RhGeS (space group P2₁) by r2SCAN shifted to the HSE06 gap -> computed excess of the optical onset over the energy gap 0.23 eV, direct absorption onset at α = 10 μm⁻¹ 1.40 eV, direct-transition absorption coefficient α(589 nm) 29 per μm, theoretical maximum power conversion efficiency of a 0.5 μm thick solar cell from direct absorption 24.7 %
Ba₂NbVO₆ (space group I4/mmm) by r2SCAN+U shifted to the HSE06 gap -> computed excess of the optical onset over the energy gap 1.91 eV, direct absorption onset at α = 10 μm⁻¹ 3.74 eV, direct-transition absorption coefficient α(589 nm) 0.025 per μm, theoretical maximum power conversion efficiency of a 0.5 μm thick solar cell from direct absorption 1.4 %
Ti₃V₅O₁₆ (space group Cm) by r2SCAN+U shifted to the HSE06 gap -> computed excess of the optical onset over the energy gap 0.11 eV, direct absorption onset at α = 10 μm⁻¹ 2.53 eV, direct-transition absorption coefficient α(589 nm) 0.00 per μm, theoretical maximum power conversion efficiency of a 0.5 μm thick solar cell from direct absorption 15.7 %
Sr₆N₂Te₃ (space group I4/mmm) by r2SCAN+rVV10 shifted to the HSE06 gap -> computed excess of the optical onset over the energy gap 0.17 eV, direct absorption onset at α = 10 μm⁻¹ 3.08 eV, direct-transition absorption coefficient α(589 nm) 2.9 per μm, theoretical maximum power conversion efficiency of a 0.5 μm thick solar cell from direct absorption 23.8 %
CrTi₃Sb₂(PO₄)₆ (space group P1) by r2SCAN+U shifted to the HSE06 gap -> computed excess of the optical onset over the energy gap 0.01 eV, direct absorption onset at α = 10 μm⁻¹ 1.60 eV, direct-transition absorption coefficient α(589 nm) 2.4 per μm, theoretical maximum power conversion efficiency of a 0.5 μm thick solar cell from direct absorption 27.6 %
K₂ScNpTe₄ (space group P2/m) by r2SCAN+rVV10 shifted to the HSE06 gap -> computed excess of the optical onset over the energy gap 0.02 eV, direct absorption onset at α = 10 μm⁻¹ 2.11 eV, direct-transition absorption coefficient α(589 nm) 9.9 per μm, theoretical maximum power conversion efficiency of a 0.5 μm thick solar cell from direct absorption 27.3 %
Sr₃CaBi₂ (space group Ibam) by r2SCAN+rVV10 shifted to the HSE06 gap -> computed excess of the optical onset over the energy gap 0.61 eV, direct absorption onset at α = 10 μm⁻¹ 0.90 eV, direct-transition absorption coefficient α(589 nm) 23 per μm, theoretical maximum power conversion efficiency of a 0.5 μm thick solar cell from direct absorption 1.9 %
FeV₃O₈ (space group Cm) by r2SCAN+U shifted to the HSE06 gap -> computed excess of the optical onset over the energy gap 0.06 eV, direct absorption onset at α = 10 μm⁻¹ 2.16 eV, direct-transition absorption coefficient α(589 nm) 0.00 per μm, theoretical maximum power conversion efficiency of a 0.5 μm thick solar cell from direct absorption 18.9 %
K₃Na₂SnAs₃ (space group Cmce) by r2SCAN+rVV10 shifted to the HSE06 gap -> computed excess of the optical onset over the energy gap 0.10 eV, direct absorption onset at α = 10 μm⁻¹ 2.07 eV, direct-transition absorption coefficient α(589 nm) 11 per μm, theoretical maximum power conversion efficiency of a 0.5 μm thick solar cell from direct absorption 29.6 %
K₃Bi₂ScTe₆ (space group C2/m) by r2SCAN shifted to the HSE06 gap + spin-orbit coupling -> computed excess of the optical onset over the energy gap 0.30 eV, direct absorption onset at α = 10 μm⁻¹ 1.70 eV, direct-transition absorption coefficient α(589 nm) 26 per μm, theoretical maximum power conversion efficiency of a 0.5 μm thick solar cell from direct absorption 22.6 %
MnCrTiO₆ (space group P4₂nm) by r2SCAN+U shifted to the HSE06 gap -> computed excess of the optical onset over the energy gap 0.03 eV, direct absorption onset at α = 10 μm⁻¹ 2.01 eV, direct-transition absorption coefficient α(589 nm) 12 per μm, theoretical maximum power conversion efficiency of a 0.5 μm thick solar cell from direct absorption 26.4 %
MgSb₂S₄ (space group C2/m) by r2SCAN+rVV10 shifted to the HSE06 gap -> computed excess of the optical onset over the energy gap 0.52 eV, direct absorption onset at α = 10 μm⁻¹ 3.10 eV, direct-transition absorption coefficient α(589 nm) 0.00 per μm, theoretical maximum power conversion efficiency of a 0.5 μm thick solar cell from direct absorption 9.4 %
Cd₄TeS₃ (space group R3m) by r2SCAN+rVV10 shifted to the HSE06 gap -> computed excess of the optical onset over the energy gap 0.03 eV, direct absorption onset at α = 10 μm⁻¹ 3.26 eV, direct-transition absorption coefficient α(589 nm) 2.4 per μm, theoretical maximum power conversion efficiency of a 0.5 μm thick solar cell from direct absorption 16.1 %
HgAsBr (space group P2₁/m) by r2SCAN+rVV10 shifted to the HSE06 gap -> computed excess of the optical onset over the energy gap 0.21 eV, direct absorption onset at α = 10 μm⁻¹ 2.89 eV, direct-transition absorption coefficient α(589 nm) 1.7 per μm, theoretical maximum power conversion efficiency of a 0.5 μm thick solar cell from direct absorption 18.6 %
rubidium triiodide (space group Pnma) by r2SCAN+rVV10 shifted to the HSE06 gap -> computed excess of the optical onset over the energy gap 0.11 eV, direct absorption onset at α = 10 μm⁻¹ 2.74 eV, direct-transition absorption coefficient α(589 nm) 0.00 per μm, theoretical maximum power conversion efficiency of a 0.5 μm thick solar cell from direct absorption 8.6 %
CsTl(SeH)2 (space group I4/m) by r2SCAN+rVV10 shifted to the HSE06 gap -> computed excess of the optical onset over the energy gap 0.29 eV, direct absorption onset at α = 10 μm⁻¹ 3.38 eV, direct-transition absorption coefficient α(589 nm) 0.00 per μm, theoretical maximum power conversion efficiency of a 0.5 μm thick solar cell from direct absorption 7.0 %